First-principles data

1. barium thulium nickel oxide BaTm2NiO5 (space group No. 71): r2SCAN, with a whole hole σ_abs at the first O K-edge XAS peak (FCH) 1.112 Mb, position of the lowest-energy peak in the oxygen K-edge X-ray absorption spectrum calculated with a full 1s core hole 536.11 eV, first inflection point of the O K-edge with a full core hole 530.5 eV, O K-edge XAS energy at maximum intensity, E_max (FCH) 536.1 eV